Simulation summary

crystal & symmetry & functional & remark & net moment [μB/formula unit] \\
\hline
Nb3Mo2Co & Cmmm & PBEsol & another spin order may be lower & 0.73 \\
Sc2MnRu3 & P-3m1 & r2SCAN & another spin order may be lower & 2.81 \\
LaMo6O12 & I4/m & HSE06 & - & 0.00 \\
Sr2FeRuO6 & P1 & r2SCAN & - & 0.00 \\
NaCo2BiO6 & P4mm & r2SCAN & - & 0.00 \\
VW3S7Te & P3m1 & PBEsol+SOC & another spin order may be lower & 0.74 \\
Y3MoO6 & R-3 & HISS & other calculations of this phase find no net moment & 3.0 \\
Lu12VMo4ReFe18 & P-3m1 & r2SCAN & - & 0.00 \\
Ca2CuAgNiO2S2 & I-4m2 & OFR2 & - & 0.32 \\
cubic zirconium trialuminide & - & r2SCAN & - & 0.00 \\
Mo2Ru3Ni & P-6m2 & PBEsol & - & 0.17 \\
YbPO4 & I41/amd & r²SCAN+D4 & in its own antiferromagnetic order & 0.00 \\